## L10 AuCu (P4/mmm)
SevenNet-l3i5 (machine-learned potential) results
cell volume (2 atoms): 30.02 Å³
volume per atom: 15.01 Å³

## MoP (Pnma)
PET-OMAD-S (machine-learned potential) results
cell volume (Z = 4): 113.4 Å³
volume per atom: 14.17 Å³

## MoSe6W (P4mm)
PBEsol results
cell volume: 263.8 Å³
number of formula units Z: 1

## ZrMo2TiSi4 (Pmm2)
PET-OMAD-S (machine-learned potential) results
cell volume (8 atoms): 124.1 Å³

## ordered Hf0.5Ti0.5S0.5Se1.5 (Pm)
rVV10 results
cell volume (6 atoms): 140.7 Å³
volume per atom: 23.45 Å³

## Ni4SbZn (C2/m)
HSE06 results
cell volume (12 atoms): 149.1 Å³
volume per atom: 12.42 Å³

## GaNbPd (P-6m2)
SG4 results
cell volume (3 atoms): 46.17 Å³

## FeMnPd6 (P4/mmm)
PET-OMat-S (machine-learned potential) results
cell volume (Z = 1): 119.0 Å³

## Cd3HgSe4 (Pc)
PBEsol results
cell volume: 455.3 Å³
number of formula units Z: 2

## As3YZn3 (Ama2)
r2SCAN results
cell volume: 594.4 Å³
number of atoms in the cell: 28
volume per atom: 21.23 Å³

## HfTa6Nb2 (P-3m1)
r2SCAN results
cell volume: 166.2 Å³
number of atoms in the cell: 9

## Hg2Mg4SeTe5 (P3m1)
SOGGA results
cell volume: 389.6 Å³
number of atoms in the cell: 12

## MgO3Sn (I4/mcm)
r2SCAN results
cell volume: 235.6 Å³
number of formula units Z: 4
volume per atom: 11.78 Å³

## W2S3Se (P3m1)
GFN1-xTB (tight binding) results
cell volume: 104.6 Å³
number of formula units Z: 1

## NbV2O7 (Pa-3)
r2SCAN+U results
cell volume: 669.6 Å³
number of formula units Z: 4

## AlNbAs2Cl2 (P2/m)
r2SCAN+D3(BJ) results
cell volume (6 atoms): 124.5 Å³

## CMo2N3Ru2 (P3m1)
r2SCAN results
cell volume: 83.30 Å³
number of atoms in the cell: 8

## TiSe2 (Fd-3m)
PBEsol results
cell volume: 1014 Å³
number of formula units Z: 16

## F2OSi (Cmcm)
r2SCAN+rVV10 results
cell volume (Z = 4): 204.8 Å³

## CLa5 (R-3m)
optPBE-vdW results
cell volume (hexagonal axes, Z = 3): 588.0 Å³

## AgAu5Pt2 (I4/mmm)
PBEsol results
cell volume: 262.4 Å³
number of formula units Z: 2

## Rh2YZr (Fm-3m)
r2SCAN results
cell volume: 299.5 Å³
number of atoms in the cell: 16

## Cu3O4Zn (Fm-3m)
r2SCAN results
cell volume (64 atoms): 735.4 Å³
volume per atom: 11.49 Å³

## Fr2H4Zn (I4/mmm)
PBEsol results
cell volume (Z = 2): 255.7 Å³